Li$_{2}$Ti$_{3}$Pd$_{2}$AuTlAl$_{2}$ in Imm2, orthorhombic by B3LYP => theoretical energy band gap 1.3 eV